Computed values

Compound & Space group & Case & Theory & Remark & Result \\
\hline
Ag2CdSiSe3S & Cm, monoclinic & point defect H_i & the study of a defect (r2SCAN+rVV10, against HSE06's band edges) & - & defect's formation energy in mid-gap, under the growth that favours it 1.50 eV \\
amorphous Si63Mg37 oxynitride with 21% N & - & - & r²SCAN & a learned potential made the glass & calculated gap with tail states 3.451 eV \\
hexagonal cobalt (0001) with a silica (101) (P41212) overlayer & - & - & r2SCAN+rVV10 & an idealized interface; this method failed its lab check & inverse interface capacitance with frozen ions -2.0 m²/F; added equivalent oxide thickness with frozen ions -0.7 Å \\
Na3As & P63/mmc & Mg on Na's site, site 2b at 0 0 0.25 & HSE & - & transition level above valence band (+1/0) 0.74 eV; transition level below conduction band (+1/0) 0.00 eV \\
ErP5O14 & Pnma & - & r²SCAN & - & hole mass (along a) 7.8 m_e; hole mass (along c) 15 m_e; hole mass (along b) 22 m_e \\
ordered In0.5Al0.5P0.5As0.5 & Pmm2, orthorhombic & at a pressure of 3 GPa & PET-OMAD-S (machine-learned potential) & - & volume 23 Å³/atom \\
Sr3Al2N4 & C2/c, monoclinic & - & r2SCAN shifted to the HSE06 gap & - & refractive index at long wavelengths 2.21; electronic permittivity 4.86; refractive index at 589 nm 2.30; birefringence at long wavelengths 0.056; birefringence at 589 nm 0.072; Abbe number 17 \\
ordered YAu2Ga0.5Al1.5 & P-4m2, tetragonal & - & r²SCAN & - & plasma frequency 5.47 eV; rms Fermi velocity 7.41 ×10⁵ m/s; resistivity times mean free path 12.7 ×10⁻¹⁶ Ω m²; lowest plasma frequency 4.32 eV; highest plasma frequency 5.96 eV; resistivity times mean free path along best axis 10.8 ×10⁻¹⁶ Ω m² \\
Mg30CoVO32 & P4/mmm, tetragonal & - & r2SCAN+U & - & shear modulus 131 GPa; Young's modulus 313 GPa \\
MnTiVS4 & Cm, monoclinic & - & r²SCAN & - & elastic constant (C44) 42.2 GPa; elastic constant (C55) 44.6 GPa; elastic constant (C66) 49.6 GPa; elastic constant (C15) -2.0 GPa; elastic constant (C25) 2.7 GPa; elastic constant (C35) 9.8 GPa \\
Ca3Ga2N4 & C2/c, monoclinic & free holes & HSE06 + spin-orbit coupling & - & highest power factor over relaxation time (300 K) 4.4 ×10¹⁰ W/(m K² s); highest power factor over relaxation time (600 K) 16 ×10¹⁰ W/(m K² s); highest power factor over relaxation time (900 K) 30 ×10¹⁰ W/(m K² s) \\
La5As4Se & C2/m & - & r2SCAN+rVV10 & - & absorption of a small sphere in water (400 to 700 nm) 9.6 μm²/μm³; absorption of a small sphere in water (700 to 1350 nm) 2.6 μm²/μm³ \\